Crystal & Symmetry & Functional & Result \\
\hline
perovskite potassium trifluoronickelate & - & r²SCAN & volume of the unit cell 63.85 Å³; number of formula units Z 1 \\
orthorhombic PbCd$_{4}$Te$_{5}$ & Imm2, No. 44 & GGA-PBEsol & volume of the unit cell 727.2 Å³; number of formula units Z 2; volume per atom 36.36 Å³ \\
SrO & P63/mmc & HSE & volume of the unit cell (Z = 2) 80.80 Å³ \\
monoclinic MnReIr$_{10}$ & C2/m, No. 12 & HSE12 & volume of the unit cell (Z = 2) 336.0 Å³; volume per atom 14.00 Å³ \\
monoclinic NbNi$_{4}$Ga & C2/m, No. 12 & GGA-PBEsol & volume of the unit cell (Z = 2) 144.5 Å³ \\
cubic Cs$_{2}$SiCl$_{6}$ & Fm-3m, No. 225 & DFT-LDA & volume of the unit cell 955.8 Å³; number of formula units Z 4 \\
cubic FeIn$_{4}$ & Im-3m, No. 229 & PET-OMat-S (machine-learned potential) & volume of the unit cell (Z = 2) 233.4 Å³; volume per atom 23.34 Å³ \\
orthorhombic SrAc$_{2}$Te$_{7}$ & Cmmm, No. 65 & r2SCAN+rVV10 & volume of the unit cell (Z = 2) 706.0 Å³ \\
hexagonal SiGe & P6$_{3}$/mmc, No. 194 & WC & volume of the unit cell (4 atoms) 71.01 Å³ \\
tetragonal NaMgAs & P4/nmm, No. 129 & GGA-PBEsol & volume of the unit cell (6 atoms) 136.7 Å³ \\
orthorhombic Cu$_{2}$ZnSiSe$_{2}$Te$_{2}$ & Fmm2, No. 42 & HSE & volume of the unit cell 771.3 Å³; number of atoms in the cell 32 \\
cubic Al$_{3}$GaAs$_{4}$ & P-43m, No. 215 & PBEsol+D3(BJ) & volume of the unit cell 181.1 Å³; number of formula units Z 1 \\
trigonal Cr$_{2}$SeS$_{3}$ & P3m1, No. 156 & r2SCAN+rVV10 & volume of the unit cell (6 atoms) 106.9 Å³; volume per atom 17.82 Å³ \\
orthorhombic MnFeO$_{2}$(OH) & Pnnm, No. 58 & r2SCAN+U+rVV10 & volume of the unit cell 229.9 Å³; number of formula units Z 4; volume per atom 9.580 Å³ \\
tetragonal FeCo$_{2}$Ga & P4/mmm, No. 123 & GGA-PBEsol & volume of the unit cell 44.85 Å³; number of atoms in the cell 4 \\
LiAsO2 & P4/nmm & r2SCAN+D3(BJ) & volume of the unit cell 87.11 Å³; number of atoms in the cell 8; volume per atom 10.89 Å³ \\
tetragonal W$_{4}$BO & I-4m2, No. 119 & PET-MAD-S 1.6 (machine-learned potential) & volume of the unit cell 150.2 Å³; number of formula units Z 2 \\
monoclinic Nb$_{2}$TiCN$_{2}$ & Pm, No. 6 & PET-OMAD-S (machine-learned potential) & volume of the unit cell (Z = 1) 66.65 Å³ \\
trigonal Li$_{3}$InBi$_{2}$ & P-3m1, No. 164 & r2SCAN+rVV10 & volume of the unit cell 130.0 Å³; number of atoms in the cell 6; volume per atom 21.66 Å³ \\
A15 trichromium silicide & - & HSE & volume of the unit cell (Z = 2) 88.01 Å³ \\
Ti6PtPd & Pm-3 & DFT-LDA & volume of the unit cell 120.9 Å³; number of formula units Z 1 \\
Na2TiCrO6 & P4/mmm & WC & volume of the unit cell (10 atoms) 106.0 Å³ \\
MoW2S6 & Cm & r2SCAN+D3(BJ) & volume of the unit cell (18 atoms) 322.4 Å³ \\
paraelectric antimony sulfide iodide & - & r2SCAN+D3 & volume of the unit cell 362.5 Å³; number of atoms in the cell 12 \\
orthorhombic Ti$_{4}$ON$_{4}$ & Cmcm, No. 63 & r²SCAN & volume of the unit cell 349.6 Å³; number of formula units Z 4; volume per atom 9.710 Å³ \\
rhombohedral TaNbS$_{4}$ & R3m, No. 160 & r2SCAN+rVV10 & volume of the unit cell (hexagonal axes) 354.6 Å³; number of atoms in the cell 18 \\
orthorhombic silver difluoride (AgF$_{2}$) & Immm, No. 71 & vdW-DF-cx & volume of the unit cell 84.30 Å³; number of atoms in the cell 6; volume per atom 14.05 Å³ \\
tetragonal RuIrNi$_{2}$Si$_{8}$ & P4/mmm, No. 123 & HSE & volume of the unit cell 166.9 Å³; number of formula units Z 1; volume per atom 13.90 Å³ \\
Pb5STe4 & R-3m & PET-OMat-S (machine-learned potential) & volume of the unit cell (hexagonal axes) 1009 Å³; number of atoms in the cell 30 \\
orthorhombic Ta$_{2}$NbAl$_{9}$ & Fmmm, No. 69 & MACE-MPA-0 (machine-learned potential) & volume of the unit cell (48 atoms) 735.1 Å³ \\
Cd2HgZnSe4 & Cm & GGA-PBE & volume of the unit cell (16 atoms) 452.6 Å³ \\
orthorhombic CaThBr$_{6}$ & Pmma, No. 51 & rVV10 & volume of the unit cell (16 atoms) 472.7 Å³ \\